First-principles data

KGdTe2 in R-3m, at 300 K
functional: r2SCAN+rVV10
frequency below which heat is carried (50%): 51 cm-1
frequency below which heat is carried (90%): 106 cm-1

AgVAsO₆ in C2/c, at a temperature of 600 K
functional: DFT-r2SCAN
frequency below which heat is carried (50%): 63 cm-1
frequency below which heat is carried (90%): 191 cm-1

KLiMnO₂ in C2/m, at a temperature of 300 K
functional: r2SCAN+U
frequency below which heat is carried (50%): 71 cm-1
frequency below which heat is carried (90%): 221 cm-1

Cs₄CuAgAs₂ in C2/m, at a temperature of 300 K
functional: r2SCAN+rVV10
frequency below which heat is carried (50%): 26 cm-1
frequency below which heat is carried (90%): 64 cm-1

PbSnS₃ in Pnma, at a temperature of 300 K
functional: r2SCAN+rVV10
frequency below which heat is carried (50%): 32 cm-1
frequency below which heat is carried (90%): 120 cm-1

AgScZrSe₄ in Imma, at a temperature of 300 K
functional: r2SCAN+rVV10
frequency below which heat is carried (50%): 30 cm-1
frequency below which heat is carried (90%): 129 cm-1

PbTi₂O₅ in Pmmn, at a temperature of 300 K
functional: DFT-r2SCAN
frequency below which heat is carried (50%): 104 cm-1
frequency below which heat is carried (90%): 509 cm-1

FeGa₂Se₄ in P4̄2m, at a temperature of 600 K
functional: DFT-r2SCAN
frequency below which heat is carried (50%): 43 cm-1
frequency below which heat is carried (90%): 91 cm-1

Nb₂FePtSn₂ in I4̄2d, at a temperature of 600 K
functional: DFT-r2SCAN
frequency below which heat is carried (50%): 56 cm-1
frequency below which heat is carried (90%): 163 cm-1

VWSe₂S₂ in P6̄m2, at a temperature of 300 K
functional: r2SCAN+rVV10
frequency below which heat is carried (50%): 89 cm-1
frequency below which heat is carried (90%): 135 cm-1

Ba₇Ge(BO₃)₆ in R3̄, at a temperature of 600 K
functional: DFT-r2SCAN
frequency below which heat is carried (50%): 39 cm-1
frequency below which heat is carried (90%): 150 cm-1

Mg₂ZnSeS₂ in Cmc2₁, at a temperature of 600 K
functional: DFT-r2SCAN
frequency below which heat is carried (50%): 45 cm-1
frequency below which heat is carried (90%): 141 cm-1

MgNiFe₄O₈ in C2/m, at a temperature of 600 K
functional: r2SCAN+U
frequency below which heat is carried (50%): 77 cm-1
frequency below which heat is carried (90%): 205 cm-1

LaCo₃Cr₄O₁₂ in Im3̄, at a temperature of 300 K
functional: r2SCAN+U
frequency below which heat is carried (50%): 79 cm-1
frequency below which heat is carried (90%): 247 cm-1

Mg₆CdZnO₈ in P4/mmm, at a temperature of 300 K
functional: DFT-r2SCAN
frequency below which heat is carried (50%): 69 cm-1
frequency below which heat is carried (90%): 289 cm-1

AgNiGaF₆ in P3̄1c, at a temperature of 300 K
functional: r2SCAN+U
frequency below which heat is carried (50%): 52 cm-1
frequency below which heat is carried (90%): 226 cm-1

LiB13C2 in Imma, at 600 K
functional: DFT-r2SCAN
frequency below which heat is carried (50%): 176 cm-1
frequency below which heat is carried (90%): 578 cm-1

NbP₂S₆ in P1, at a temperature of 300 K
functional: r2SCAN+rVV10
frequency below which heat is carried (50%): 44 cm-1
frequency below which heat is carried (90%): 86 cm-1

Ca₂ZnPN in P2₁/m, at a temperature of 300 K
functional: DFT-r2SCAN
frequency below which heat is carried (50%): 63 cm-1
frequency below which heat is carried (90%): 167 cm-1

NbOF₃ in Cmcm, at a temperature of 300 K
functional: r2SCAN+rVV10
frequency below which heat is carried (50%): 94 cm-1
frequency below which heat is carried (90%): 372 cm-1

Cu₂HgSiSeS₃ in Cm, at a temperature of 300 K
functional: DFT-r2SCAN
frequency below which heat is carried (50%): 27 cm-1
frequency below which heat is carried (90%): 82 cm-1

sulvanite-type Cu₃VTe₄ in P4̄3m, at a temperature of 300 K
functional: r2SCAN+rVV10
frequency below which heat is carried (50%): 34 cm-1
frequency below which heat is carried (90%): 67 cm-1

beta-VO(PO₄), at a temperature of 600 K
functional: DFT-r2SCAN
frequency below which heat is carried (50%): 77 cm-1
frequency below which heat is carried (90%): 413 cm-1

BeSeO₃·H₂O in P2₁2₁2₁, at a temperature of 300 K
functional: DFT-r2SCAN
frequency below which heat is carried (50%): 47 cm-1
frequency below which heat is carried (90%): 243 cm-1

Gd3CuGeS7 in P63, at 300 K
functional: DFT-r2SCAN
frequency below which heat is carried (50%): 36 cm-1
frequency below which heat is carried (90%): 76 cm-1

Li₂ThP₂ in P3̄m1, at a temperature of 600 K
functional: DFT-r2SCAN
frequency below which heat is carried (50%): 50 cm-1
frequency below which heat is carried (90%): 198 cm-1

YIn(BO₃)₂ in R3̄, at a temperature of 600 K
functional: DFT-r2SCAN
frequency below which heat is carried (50%): 80 cm-1
frequency below which heat is carried (90%): 193 cm-1

berndtite (SnS₂) in P3̄m1, at a temperature of 300 K
functional: r2SCAN+rVV10
frequency below which heat is carried (50%): 55 cm-1
frequency below which heat is carried (90%): 134 cm-1

ZnGaAlTe₄ in I4̄, at a temperature of 300 K
functional: r2SCAN+rVV10
frequency below which heat is carried (50%): 34 cm-1
frequency below which heat is carried (90%): 72 cm-1

Sr4BiNTe in I4mm, at 300 K
functional: r2SCAN+rVV10
frequency below which heat is carried (50%): 40 cm-1
frequency below which heat is carried (90%): 193 cm-1

BaTeO₄ in P2₁/c, at a temperature of 600 K
functional: DFT-r2SCAN
frequency below which heat is carried (50%): 48 cm-1
frequency below which heat is carried (90%): 353 cm-1

Pd₅B₂ in C2/c, at a temperature of 300 K
functional: DFT-r2SCAN
frequency below which heat is carried (50%): 60 cm-1
frequency below which heat is carried (90%): 154 cm-1